Calculated properties

* Gd2La2O3N (Pm): hybrid DFT (HSE06) (remark: doubtful: the cell and its end members may not have kept one structure) GdLaO2–GdLaN2 mixing energy (R-3m endmembers as reference) -53.36 meV per atom